| formula | symmetry | functional | remark | computed direct band gap [eV] | computed energy gap including spin-orbit interaction [eV] | computed minimum vertical band gap in the presence of SOC [eV] |
|---|---|---|---|---|---|---|
| PmPaSe4 | C2/m | HSE | 4f levels left out | 1.93 | 1.58 | 1.74 |
| orthorhombic GaTlOS | Pca21, #29 | HSE | - | 2.17 | 1.83 | 2.01 |